## Zr2TiVN4 [R3m]
r²SCAN results
unit cell volume (hexagonal axes, 24 atoms): 253.2 Å³

## La4Cu6MnS10 [P-1]
GGA-PBE results
cell volume V (Z = 1): 410.1 Å³
volume per atom: 19.53 Å³

## LiFe4N4 [I4/m]
r²SCAN results
volume of the conventional unit cell (18 atoms): 202.1 Å³
volume per atom: 11.23 Å³

## CaNiRuSi2 [I-4m2]
GGA-PBEsol results
conventional cell volume (Z = 2): 156.3 Å³

## LaAuO3 [Pbcm]
GGA-PBE results
volume of the unit cell: 309.6 Å³
number of atoms in the cell: 20

## palladium ditelluride (PdTe2) [Pa-3]
PET-OMAD-S (machine-learned potential) results
unit cell volume (12 atoms): 285.8 Å³

## WNi3 [Pmmn]
TM results
conventional cell volume (Z = 2): 92.59 Å³

## Ag6AsCl12 [R-3]
r2SCAN+rVV10 results
unit cell volume (hexagonal axes): 1312 Å³
number of atoms in the cell: 57

## CuNiGeO4 [Imma]
r2SCAN+U results
unit cell volume (28 atoms): 283.9 Å³

## Tb4NiGa6Ge6 [Im-3m]
GGA-PBE results
volume of the unit cell: 653.5 Å³
number of atoms in the cell: 34

## Cs3RbSnO4 [P21/c]
r²SCAN results
cell volume (36 atoms): 908.6 Å³
volume per atom: 25.24 Å³

## Sm2Fe3Si5 [P4/mnc]
r²SCAN results
cell volume (Z = 4): 607.6 Å³
volume per atom: 15.19 Å³

## In8P7Sb [P-4m2]
GGA-PBEsol results
volume of the unit cell: 422.6 Å³
number of formula units Z: 1

## monoclinic hafnium dioxide [P21/c]
GGA-PBEsol results
unit cell volume: 137.5 Å³
number of formula units Z: 4

## CsBaF3 [R-3]
r²SCAN results
unit-cell volume (hexagonal axes, Z = 6): 787.5 Å³

## ZnGePSb [Cc]
r²SCAN results
unit cell volume: 380.8 Å³
number of atoms in the cell: 16

## In4Se3S [Pm]
rVV10 results
cell volume V: 240.5 Å³
number of formula units Z: 1

## B2 AlRu [Pm-3m]
GGA-PBEsol results
volume of the conventional unit cell: 26.35 Å³
number of atoms in the cell: 2

## Ge3SiO8 [P2/m]
GGA-PBE results
cell volume V: 111.8 Å³
number of formula units Z: 1

## Cu2AlBSe4 [I-4]
PET-MAD-S 1.6 (machine-learned potential) results
unit-cell volume: 307.8 Å³
number of atoms in the cell: 16

## K2Mn(SO4)2·2H2O [P-1]
r2SCAN+D3 results
remark: D3 may have made this false
cell volume (Z = 2): 443.1 Å³
volume per atom: 11.66 Å³

## CaPt2Al [P4/mmm]
MS-PBEl results
cell volume V (4 atoms): 68.48 Å³

## LaAu2ZnAl [I-4m2]
GGA-PBEsol results
unit-cell volume (10 atoms): 204.7 Å³

## K4LiSn2N3 [P1]
r²SCAN results
unit cell volume: 578.4 Å³
number of formula units Z: 2